First-principles data

formula & space group & functional & remark & alloy formation enthalpy from the Pm-3m parent compounds PtPd₃ and PtFe₃ [meV per atom] \\
\hline
PtFe2Pd & P4/mmm & WC & doubtful: it includes the strain energy of another functional's geometry & -96.46 \\